| compound | space group | functional | unit cell volume [Å³] | number of atoms in the cell |
|---|---|---|---|---|
| Co3PtNi2 | P2/m | EAM (force field) | 68.98 | 6 |